First-principles data

Calculations on Na2Cu2SeTe (P4mm) with WC yield a unit cell volume of 122.5 Å³ and a number of formula units Z of 1. Calculations on orthorhombic Cu2ZnTiS2Se2 (#42) with PBEsol yield a unit cell volume (32 atoms) of 633.0 Å³. Calculations on orthorhombic HfTi2O (#65) with LAK yield a unit cell volume (8 atoms) of 120.4 Å³. With PBEsol, we obtain for cubic PtSi2 (#225) a volume of the unit cell of 190.9 Å³ and a number of formula units Z of 4. Calculations on rock-salt NiO with SevenNet-l3i5 (machine-learned potential) (remark: not the ground state) yield a unit cell volume of 75.33 Å³ and a number of formula units Z of 4. Calculations on ThCo (R-3m) with r²SCAN+rVV10 yield a unit cell volume (hexagonal axes, Z = 6) of 269.6 Å³. Calculations on monoclinic Tl2Gd3Cu5S8 (#8) with r2SCAN yield a unit cell volume (Z = 2) of 747.4 Å³ and a volume per atom of 20.76 Å³. Calculations on orthorhombic Ni13Ir3 (#38) with r2SCAN yield a volume of the unit cell of 364.5 Å³ and a number of formula units Z of 2. Calculations on Zr2As2S (I4/mmm) with rSCAN yield a volume of the conventional unit cell (10 atoms) of 325.5 Å³. Calculations on LiNbO3-type ZnSnO3 with rigid-ion Morse (force field) yield a volume of the unit cell (hexagonal axes, Z = 6) of 330.9 Å³. Calculations on orthorhombic LiNbN2 (#62) with r²SCAN+rVV10 yield a unit cell volume (16 atoms) of 186.9 Å³ and a volume per atom of 11.68 Å³. With PBE, we obtain for ThIr (Pnma) a volume of the unit cell (Z = 4) of 189.5 Å³.